Calculated properties

formula	space group	experiment	method	result
PbU2O4Cl4	#12	-	r²SCAN+rVV10	shear modulus 26 GPa; Young's modulus 66 GPa
Sr2AuTaO6	I4/m	-	HSE06	computed minimum direct band gap 2.22 eV
KAlTiO4	#147	-	r2SCAN	volume 15.4 Å³ per atom
Li3Be2I7	#64	-	r²SCAN+rVV10	volume 30.3 Å³ per atom
indium sesquiselenide	#157	In2Se3 (phase not stated): density = 5.7 g/cm³, cohesive energy = 3.05 eV per atom (heats of formation)	r2SCAN	density 5.13 g/cm3; formation energy ΔE_cp relative to the most competing phases 68 meV atom⁻¹; energy of cohesion 3.10 eV atom⁻¹
Sr2CdAs2	#36	-	HSE06	computed minimum direct band gap 1.20 eV; density 5.01 g/cm3; formation energy ΔE_cp relative to the most competing phases -76 meV atom⁻¹
Cs3Ba6Ge2Cl7	#162	-	r2SCAN	enthalpy of formation -1.93 eV atom⁻¹
Ra2PbF6	Fmm2	-	r2SCAN	computed E_g 4.69 eV